Simulation summary

r2SCAN+rVV10 gives PoTe (P-3m1) a net magnetic moment μ of 0.00 μ_B/atom. r2SCAN+rVV10 predicts that zinc beryllium telluride (Zn₃BeTe₄) (P4̄3m) has a G-modulus of 28.4 GPa, a Young's modulus of 72.6 GPa, a Poisson's ratio of 0.28, a mass per unit volume of 5.58 g/cm^3, a bulk modulus (K) of 54.1 GPa and an A^U of 0.59. r²SCAN predicts that intermetallic CaMgIn (P6̄2m) has a compression modulus of 39 GPa. r²SCAN predicts that GeN₄SnZn₂ (Pmn2₁) has a main component V_zz of the EFG tensor at Ge of 1.25 ×10²¹ V/m², an asymmetry parameter of the electric field gradient at Ge of 0.21, a magnitude of C_Q(Ge) of 5.90 MHz and a highest Ge NQR frequency of 0.980 MHz. r2SCAN with HSE06 band edges gives Hᵢ in paratellurite (O₂Te) (in the growth that favours it most) (remark: further charges may be stable) a defect formation energy E^f for a mid-gap Fermi level of 0.61 eV. r2SCAN+rVV10 gives C₆H₆BrFeNO₃S₂ (P2₁/c) a nitrogen 2p occupation number per atom of 2.8, a nitrogen 2p band centre (filled states only, valence band top at zero) of -5.03 eV, a hydrogen 1s occupation number per atom of 0.6, a hydrogen 1s band centre (filled states only, valence band top at zero) of -5.30 eV, an iron 3d occupation number per atom of 6.8 and an iron 3d band centre (filled states only, valence band top at zero) of -2.22 eV. HSE06 gives Sr on In's site in bixbyite In2O3 (Ia-3) (site 8a at 0 0 0) a zero-phonon energy for electron capture at a centre of charge 0 of 1.96 eV, a lattice reorganization energy λ (e⁻ capture, initial q = 0) of 1.06 eV, an average vibrational quantum for electron capture by a centre of charge 0 of 49 meV, a lower-bound Huang-Rhys factor for capture of an electron by the defect with charge 0 of 21.5, a classical CC-diagram barrier to nonradiative electron trapping by a defect of charge 0 of 0.19 eV and a luminescence peak if a centre of charge 0 captures an electron radiatively of 0.90 eV. r²SCAN predicts that intermetallic Zr₂Mn₃Ni₄ (C2/m) has a G-modulus of 55.7 GPa, a Young's modulus of 147 GPa, a Poisson's ratio of 0.32, a mass per unit volume of 7.73 g/cm^3, a bulk modulus (K) of 135 GPa and an A^U of 1.6. r2SCAN+rVV10 gives AsIn₃P₂ (Imm2) a compression modulus of 67 GPa. r²SCAN predicts that calcium niobium oxide (CaNb₂O₄) (Pbcm) (at 600 K) has a lattice thermal conductivity (k_L) of 12 W/mK, a lattice thermal conductivity without isotope scattering of 12 W/mK, a lattice thermal conductivity of a polycrystal with 100 nm grains of 8.5 W/mK, a phonon thermal diffusivity of 3.9 mm²/s, a constant-volume heat capacity of 3.05 MJ/(m³ K) and a heat-capacity-weighted anharmonic linewidth (% of frequency) of 1.3. r²SCAN gives CaBi2Se4 (R-3m) a mass per unit volume of 6.27 g/cm^3, an energy relative to the most stable decomposition products of 17 meV per atom and a cohesive energy per atom of 3.35 eV per atom. LDA gives Na5F4Br (I4/m) a heat of formation of -2.57 eV per atom. r2SCAN+rVV10 gives rubidium barium neptunium sulfide (RbBaNpS₄) (I4mm) a ΔE_hull of 84 meV per atom, a cohesive energy per atom of 4.69 eV per atom, a mass per unit volume of 4.59 g/cm^3 and an energy of formation including the spin-orbit interaction of -1.796 eV per atom. r2SCAN+U gives MgMn₂O₈P₂ (P1) an effective valence band density of states (300 K) of 6.7e+20 per cm³, an energy offset ΔE to the next same-spin valence band of 0.51 eV and an absolute energy difference between the majority- and minority-spin VBMs of 0.03 eV. SOGGA11-X gives CCl2F3I (Cmce) (-2.4% uniaxial strain along [001]) a calculated smallest valence-to-conduction band gap at the same k-point of 5.439 eV. HSE06 + SOC gives p-type transport in kyanite (Al₂O₅Si) a S at carrier concentration 1e+18 cm⁻³ and T = 900 K of 789 uV/K, a S at carrier concentration 1e+19 cm⁻³ and T = 900 K of 591 uV/K, a S at carrier concentration 1e+20 cm⁻³ and T = 900 K of 392 uV/K and a S at carrier concentration 1e+21 cm⁻³ and T = 900 K of 197 uV/K.